Calculated properties

* α-zirconium tungstate: PBE+U volume of the unit cell (Z = 4) 801.7 Å³
* MnCo2B (Amm2): r2SCAN volume of the unit cell 81.04 Å³, number of formula units Z 2, volume per atom 10.13 Å³
* Si$_{2}$CGe (#8): GFN1-xTB (tight binding) volume of the unit cell 302.3 Å³, number of formula units Z 4
* Na4FeO3 (Cc): r2SCAN+U volume of the unit cell 471.4 Å³, number of formula units Z 4
* Eu$_{2}$SeTe (#59): PBEsol (remark: doubtful) volume of the unit cell 236.6 Å³, number of formula units Z 2, volume per atom 29.58 Å³
* Rb$_{2}$Zn$_{2}$H$_{4}$ClF (#139): r2SCAN volume of the unit cell 306.6 Å³, number of formula units Z 2, volume per atom 15.33 Å³
* Zn2AsI (I-42d): r2SCAN+D3(BJ) volume of the unit cell (Z = 4) 427.5 Å³
* Rb$_{2}$MgCl$_{4}$ (#139): PET-MAD-S 1.6 (machine-learned potential) volume of the unit cell (14 atoms) 404.7 Å³, volume per atom 28.90 Å³